- chalcopyrite copper gallium telluride (I4̄2d, no. 122): DFT (LDA) mean electron mass 0.04 electron masses
- Mg₂Pt₃O₈ (C2/m, no. 12): DFT (r2SCAN) elastic constant (C44) 73.8 GPa, elastic constant (C55) 56.6 GPa, elastic constant (C66) 26.9 GPa, elastic constant (C15) 23.2 GPa, elastic constant (C25) -11.6 GPa, elastic constant (C35) 0.2 GPa
- Ti₂CF₂ (P3̄m1, no. 164): r2SCAN+rVV10 volume 11 Å³ per atom
- Sr2Pd6GaP (R-3m): DFT (r2SCAN) electrons per atom (filled shells, P 3p) 3.8, band centre from the Fermi level (filled shells, P 3p) -4.30 eV
- Cs₃In₂I₅ (C2/m, no. 12): DFT (r2SCAN) hole mass (harmonic mean over directions) 2.035 m_e
- Hf2Au6In (C2/m): DFT (r2SCAN) quadrupole coupling size (In) 27.9 MHz, highest NQR line (In) 4.47 MHz
- Mg2Ag6In (P42/mnm): DFT (r2SCAN) states at the Fermi level per eV per atom of its element (Ag 4d) 0.038, states at the Fermi level per eV per atom of its element (In 5s) 0.086, states at the Fermi level per eV per atom of its element (In 5p) 0.61
- CuPdSbS₃ (P2₁2₁2₁, no. 19): DFT (r2SCAN) electron mass (along a) 0.77 m_e, electron mass (along c) 0.86 m_e, electron mass (along b) 0.89 m_e